DFT results

## CoPtNi2 in P4/mmm
HSE06 results
remark: doubtful: it relaxed to a cell whose proportions differ from the given one's by over 8%
total magnetic moment per atom: 1.1 μ_B/atom

## wurtz-stannite Cu2CdSiS4(010) on a tetragonal PrSF(001) substrate
r2SCAN+rVV10 with HSE06 band edges results
remark: 4f levels left out
hole barrier from Cu2CdSiS4 into PrSF: 1.05 eV
electron barrier from PrSF into Cu2CdSiS4: 1.33 eV

## AuSn2 in P-3m1
r2SCAN+rVV10 results
ωp (E ∥ a): 9.40 eV
plasma frequency along the b axis: 9.40 eV
plasma frequency ωp along c: 7.53 eV
intraband plasma frequency maximised over crystal directions: 9.40 eV

## CaPt6B2 in P-31m, neutral C interstitial, 27-atom cell
PBEsol results
near-Fermi-level density of states (DOS, window half-width ≈ 0.4 eV): 0.265 states/eV per atom

## AlH3 in Fd-3m, at a temperature of 300 K
r²SCAN results
3rd-order/2nd-order force ratio in percent for thermal displacements with classical statistics: 19
100 × τ_4ph⁻¹/τ_total⁻¹ for heat-carrying modes: 5
percent of lattice heat conduction due to interband phonon tunneling: 1

## Sc3C4 in P4/mnc
r²SCAN results
remark: metallic, and in good metals electrons carry most of the heat
Pugh's ductility index (B/G): 1.56
longitudinal sound velocity vL: 8.58 km/s
shear-wave speed cs: 5.04 km/s
mean sound velocity vm: 5.59 km/s
Debye temperature (ΘD): 725 K
minimum lattice contribution to the thermal conductivity: 2.0 W/(m·K)

## Bi1.917Ru0.083Te3 in R-3m, disordered solid solution
r2SCAN+rVV10 results
alloy formation energy relative to the end members: 10.5 meV/atom
regular-solution interaction parameter: 0.656 eV per shared site
total spin moment per atom: 0.02 μ_B/atom
density: 7.61 g/cc
unit-cell volume increase over the Vegard value: 0.3 %

## V10Mn in C2/m
r²SCAN results
maximum sphere-projected spin moment: 2.12 μ_B

## FeGa2Al6 in P-62m
r²SCAN results
g(EF): 0.23 per eV per atom

## Sr4Ni3C5 in C2/m, spin polarisation off
r²SCAN results
mean atomic volume: 19 Å³/atom

## LaGaOS2 in Pbcm, N on the O site (N_O)
r2SCAN with HSE06 band edges results
remark: further charges may be stable
zero-phonon energy for electron capture at a centre of charge 0: 2.55 eV
relaxation energy for electron capture in charge state 0: 0.90 eV
mean phonon energy ħω for electron capture at q = 0: 31 meV
Huang–Rhys factor S (lower bound, electron capture, q = 0): 29.1
classical electron capture barrier for charge state 0: 0.76 eV
peak photon energy emitted if electron capture by the 0 charge state is radiative: 1.65 eV

## NiCu2Sn4 in C2/m, (010) surface, 8.2 Å film
HSE12 results
calculated band gap: 0.0 eV

## V2Mo3Cr2 in C2/m
r²SCAN results
bulk modulus: 173 GPa

## Ba2ZnO2Br2 in C2/m
r²SCAN results
mean high-frequency relative permittivity: 3.519
long-wavelength index of refraction (isotropic average): 1.876

## fcc Al(111)/orthorhombic InI(010) Schottky contact
r2SCAN+rVV10 with HSE06 band edges results
remark: this method failed a lab check: a barrier's change between two metals on one substrate
barrier height ΦBn: 0.607 eV
barrier height ΦBp: 0.809 eV

## SrNi(SO4)2 in R-3, at 600 K
r2SCAN+U results
3rd-order/2nd-order force ratio in percent for thermal displacements with classical statistics: 18
100 × τ_4ph⁻¹/τ_total⁻¹ for heat-carrying modes: 24
percent of lattice heat conduction due to interband phonon tunneling: 32